Computed values

* SnCdPb$_{3}$S$_{5}$ [R3m]: r²SCAN-L unit cell volume (hexagonal axes) 749.0 Å³, number of atoms in the cell 30